First-principles data

Q: What does PBEsol give for Nb3TiC4 [Cmmm]?
A: The density of states within about 0.2 eV of the Fermi energy is 0.351 states/eV per atom, the Voigt–Reuss–Hill shear modulus is 214.3 GPa, the Young's modulus E in the Hill approximation is 521.9 GPa, the ν (Hill average) is 0.217, the longitudinal wave speed cL in a polycrystal is 9.060 km/s and the isotropic aggregate VS is 5.444 km/s.

Task: estimate the LAK result for W7Ta [Immm, #71].
Answer: density of states within about 0.2 eV of the Fermi energy 0.307 states/eV per atom

Q: What does HSE06 give for Al4CuRu4Nb [Amm2, #38]?
A: The density of states within about 0.2 eV of the Fermi energy is 0.193 states/eV per atom.

Q: What does r²SCAN+SOC give for GaZnFe4 (110) [C2/m, #12] (7.0 Å thick)?
A: The density of states within about 0.2 eV of the Fermi energy is 0.569 states/eV per atom, the largest local magnetic moment (spin contribution) is 2.705 μ_B and the magnitude of the largest atomic orbital magnetic moment is 0.047 μ_B.

Q: What does HISS+SOC give for HfZr5GaSb2 [Amm2] (-3% biaxial strain in the (001) plane)?
A: The density of states within about 0.2 eV of the Fermi energy is 0.261 states/eV per atom.

Task: estimate the PBEsol result for Co2ZrP2 [I4/mmm, #139].
Answer: density of states within about 0.2 eV of the Fermi energy 0.484 states/eV per atom, spin polarization ratio near the Fermi energy 0.33 %, largest local magnetic moment (spin contribution) 0.480 μ_B, magnetocrystalline anisotropy energy (MAE, easy axis positive) 0.027 meV atom⁻¹, MAE per unit volume (positive for easy-axis anisotropy) 0.354 MJ/m³ and orbital magnetic moment of the most magnetic element 0.018 μ_B

Q: What does PBEsol give for Pt3Ge [I4/mcm, #140] (3 GPa) (remark: doubtful: the average over energy may be far from the value at the Fermi level itself, and can even change the other way)?
A: The density of states within about 0.2 eV of the Fermi energy is 0.245 states/eV per atom.

Task: estimate the HSE06 result for Sn2ZnSe3 [I4/mmm, #139].
Answer: density of states within about 0.2 eV of the Fermi energy 0.059 states/eV per atom

Task: estimate the AM05 result for Au2Nb3 [I4/mmm, #139] (+1% isotropic strain within the (001) plane).
Answer: density of states within about 0.2 eV of the Fermi energy 0.680 states/eV per atom

Q: What does vdW-DF2 give for MgSrBa [Imma, #74]?
A: The density of states within about 0.2 eV of the Fermi energy is 1.252 states/eV per atom.

Q: What does TASK give for InI [Cmme, #67]?
A: The density of states within about 0.2 eV of the Fermi energy is 0.492 states/eV per atom and the mean carrier speed at the Fermi energy is 3.984 10⁵ m/s.

Task: estimate the HSE06 result for CoSn2 [I4/mcm] (+3% uniaxial strain along [110], other dimensions held).
Answer: density of states within about 0.2 eV of the Fermi energy 0.322 states/eV per atom, strain energy 10.63 meV atom⁻¹ and uniaxial stress (+ tensile, − compressive) 5.953 GPa

Q: What does vdW-DF-cx give for AlInTi2C [P4/mmm, #123] (fixed Sc2InAlC cell)?
A: The density of states within about 0.2 eV of the Fermi energy is 1.001 states/eV per atom.

Q: What does r²SCAN+D3(BJ) give for epsilon-Ti2N (under biaxial strain of +2.4% in the (100) plane, other dimensions fixed)?
A: The density of states within about 0.2 eV of the Fermi energy is 0.475 states/eV per atom, the strain energy is 21.39 meV atom⁻¹ and the mean in-plane stress σ∥ (positive = tensile) is 11.26 GPa.

Task: estimate the AM05+SOC result for NbRuCoIr [F-43m].
Answer: density of states within about 0.2 eV of the Fermi energy 1.889 states/eV per atom, largest local magnetic moment (spin contribution) 1.015 μ_B and magnitude of the largest atomic orbital magnetic moment 0.095 μ_B

Task: estimate the MN12-SX result for Co3Si [P63/mmc] (+3% uniaxial strain along [1-100]).
Answer: density of states within about 0.2 eV of the Fermi energy 0.368 states/eV per atom